Computed values

| compound | symmetry | system | functional | remark | result |
|---|---|---|---|---|---|
| mercury beryllium selenide HgBeSe2 | I-42d, no. 122 | - | r2SCAN meta-GGA | - | sum of the 0 K compliance matrix elements S11 and S12 11.9 1/TPa; elastic compliance S13 at 0 K -7.35 1/TPa; elastic compliance S33 at 0 K 21.7 1/TPa |
| copper chromium titanium oxide CuCrTiO4 | P-1, no. 2 | - | r2SCAN+U | the magnetic order is undecided | net spin moment 0.00 μB per atom |
| wurtzite-stannite Cu2ZnGeS4 | Pmn21 | - | r2SCAN+SOC | The undoped crystal's own electrons and holes change the coefficient by 10 μV/K or more up to 10¹⁸ per cm³ at 900 K, and the second set's often at heavier doping and lower temperature too. Those values hang on the gap, and on giving electrons and holes the same relaxation time. r2SCAN usually makes a gap too narrow. HSE06 gives these bands a gap of 1.77 eV | undoped electrical conductivity over relaxation time along the a axis at 600 K 0.00080 ×10¹⁸ per Ω m s; undoped electrical conductivity over relaxation time along the a axis at 900 K 0.029 ×10¹⁸ per Ω m s; ratio of b-axis electrical conductivity to relaxation time at 600 K without doping 0.00047 ×10¹⁸ per Ω m s; ratio of b-axis electrical conductivity to relaxation time at 900 K without doping 0.015 ×10¹⁸ per Ω m s; ratio of c-axis electrical conductivity to relaxation time at 600 K without doping 0.00060 ×10¹⁸ per Ω m s; ratio of c-axis electrical conductivity to relaxation time at 900 K without doping 0.019 ×10¹⁸ per Ω m s |
| gadolinium osmium aluminum boride GdOs2Al2B | P4/mmm, no. 123 | - | r2SCAN meta-GGA | - | volume 16.1 A^3/atom |
| Cu6GeMoS8 | P63mc | at 300 K | r2SCAN meta-GGA | - | frequency at 50% cumulative lattice thermal conductivity for 100 nm grains 45 cm-1; frequency at 90% cumulative lattice thermal conductivity for 100 nm grains 68 cm-1 |
| Fr2TaSCl5 | I4mm, no. 107 | V_{Fr} (q = 0), 36-atom cell, μ_i = μ_i(pure element) | r2SCAN meta-GGA | - | formation energy 5.44 eV |
| scandium bismuth nitride Sc3BiN | Pm-3m, no. 221 | - | rev-vdW-DF2 | - | DOS near E_F (about ±0.2 eV) 0.882 states/eV per atom; G_Hill 41.51 GPa; Hill-averaged Young's modulus 109.6 GPa; elastic stiffness constant C11 153.4 GPa; elastic stiffness constant C12 76.11 GPa; elastic stiffness constant C44 43.53 GPa |
| scandium plutonium chloride ScPuCl6 | C2/m, no. 12 | - | r2SCAN+rVV10 | - | d_NN(Sc–Cl) 2.48 Å; d_NN(Pu–Cl) 2.70 Å |
| LaAgTiO4 | P4/nmm | - | r2SCAN meta-GGA | - | EFG tensor eigenvalue V_zz for Ag -1.59 ×10²¹ V/m²; electric field gradient asymmetry η at the silver nucleus 0.00; EFG tensor eigenvalue V_zz for La -13.0 ×10²¹ V/m²; electric field gradient asymmetry η at the lanthanum nucleus 0.00; La quadrupolar coupling constant C_Q (absolute value) 64.6 MHz; highest-frequency La NQR line 13.9 MHz |
| potassium gold bromide K4AuBr3 | Cmmm, no. 65 | - | r2SCAN+rVV10 | - | density of states effective mass for electrons 0.87 m₀; effective DOS N_c (T = 300 K) 2e+19 cm^-3; gap to the next-higher conduction band 1.03 eV; effective mass (holes) 2.6 m₀; m*_DOS,h 4.1 m₀; N_v at room temperature 2.1e+20 cm^-3 |
| potassium lead chromium oxide K2PbCr2O8 | R-3m, no. 166 | CB electrons | HSE06+SOC | - | S (300 K, doping 1e+18 cm⁻³) -608 μV/K; S (300 K, doping 1e+19 cm⁻³) -410 μV/K; S (300 K, doping 1e+20 cm⁻³) -212 μV/K; S (300 K, doping 1e+21 cm⁻³) -44 μV/K |
| Co4RhIr3 | C2/m | - | r2SCAN meta-GGA | - | electric field gradient asymmetry η at the rhodium nucleus 0.95 |